Calculated properties

SrCu2GeSe4 (space group No. 40)
functional: r2SCAN, quasi-harmonic to first order, at constant pressure, with the electrons' part, if any
r2SCAN-calculated heat capacity Cp at 300 K: 194.4 J/(mol K)

NbBO4 (space group No. 141)
functional: r2SCAN, quasi-harmonic to first order, at constant pressure, with the electrons' part, if any
r2SCAN-calculated heat capacity Cp at 300 K: 90.0 J/(mol K)

AlB2-type yttrium diboride (YB2) (space group No. 191)
functional: r2SCAN, quasi-harmonic to first order, at constant pressure, with the electrons' part, if any
r2SCAN-calculated heat capacity Cp at 300 K: 55.5 J/(mol K)

CaB2C14 (space group Cmmm)
functional: r2SCAN, quasi-harmonic to first order, at constant pressure, with the electrons' part, if any
r2SCAN-calculated heat capacity Cp at 300 K: 167 J/(mol K)

h-BN-type magnesium monoxide (MgO)
functional: r2SCAN, quasi-harmonic to first order, at constant pressure, with the electrons' part, if any
r2SCAN-calculated heat capacity Cp at 300 K: 36.8 J/(mol K)
observed: MgO (Fm-3m): heat capacity = 37.38 J/(mol K) (300 K)

CaNi12B6 (space group No. 166)
functional: r2SCAN, quasi-harmonic to first order, at constant pressure, with the electrons' part, if any
r2SCAN-calculated heat capacity Cp at 300 K: 399 J/(mol K)

scheelite zirconium orthogermanate (ZrGeO4)
functional: r2SCAN, quasi-harmonic to first order, at constant pressure, with the electrons' part, if any
r2SCAN-calculated heat capacity Cp at 300 K: 108.0 J/(mol K)

WTc2Si (space group No. 225)
functional: r2SCAN, quasi-harmonic to first order, at constant pressure, with the electrons' part, if any
r2SCAN-calculated heat capacity Cp at 300 K: 93.2 J/(mol K)